First-principles data

Cs3FeS3 (space group R3m, #160) by r2SCAN meta-GGA => magnetic moment 0.00 μB/formula unit
Ta2O3N (space group Pn-3m, #224) by r2SCAN meta-GGA => magnetic moment 1.00 μB/formula unit
Cu3MgNi4V16O48 (space group C2) by HSE06 hybrid DFT (remark: the magnetic order is undecided) => magnetic moment per formula unit 11.00 μB
YPt2Si (space group Pnma) by r2SCAN meta-GGA => net moment per formula unit 0.00 μB
AgBi6Zr6S19Cl5 (space group P21/m, #11) by r²SCAN+rVV10 => magnetic moment 0.00 μB/formula unit
Cr2Al5Sn (space group C2/m, #12) by DFT (PBE) => magnetic moment 0.26 μB/formula unit
LiAlSiTe4 (space group Pm) by r2SCAN meta-GGA => total spin moment 0.00 μB per formula unit
CdMnSe2 (space group Cm, #8) by vdW-DF-cx+U => total spin moment per formula unit 0.00 μB
Nb2VO6 (space group P42/mnm, #136) by r2SCAN meta-GGA => magnetic moment 0.00 μB per formula unit
Ni5Ir (space group C2/m, #12) by DFT (PBEsol) => magnetic moment 3.1 μB/formula unit
Fe2CoZnC (space group C2/m) by r2SCAN meta-GGA => net moment per formula unit 0.00 μB
Ni5Be4Te (space group P4/nmm, #129) by r2SCAN meta-GGA (remark: the magnetic order is undecided) => net magnetic moment 0.19 μB/formula unit
La2Os (space group I4/mmm, #139) by DFT (PBE) => total magnetic moment 0.00 μB/formula unit
LiVN2 (space group P4/nmm, #129) by HSE06 hybrid DFT => net magnetic moment per formula unit 0.00 μB
KCo2Se2 (space group I4/mmm, #139) by MS-PBEl (remark: doubtful: it relaxed to a cell whose proportions differ from the given one's by over 8%; other calculations of this phase find no net moment) => net magnetic moment 4.66 μB/formula unit
hexagonal Mn3Ge (space group P63/mmc) by DFT-LDA => net moment 5.66 μB per formula unit
FePd2Pt2 (space group I4/mmm, #139) by r2SCAN meta-GGA => total spin moment 0.00 μB per formula unit
Fe7Rh2Al (space group P4/mmm, #123) by r2SCAN meta-GGA => magnetic moment 20.21 μB per formula unit
K2FeF5 (space group P4/mmm) by r²SCAN+U => total spin moment 0.00 μB/formula unit
MnTa2F12 (space group P-1) by r²SCAN+U+rVV10 => magnetic moment 5.00 μB/formula unit
Ca5Pt2Sb (space group I4/mcm, #140) by r2SCAN meta-GGA => total magnetic moment per formula unit 0.00 μB
BaInFeF6 (space group P3m1) by r2SCAN meta-GGA (remark: another spin order may be lower) => magnetic moment per formula unit 5.00 μB
BaSrCoO3 (space group C2/c) by r2SCAN meta-GGA => total magnetic moment 0.00 μB/formula unit
Ca8Ni (space group P-3m1, #164) by DFT (PBE) => total spin moment 0.00 μB/formula unit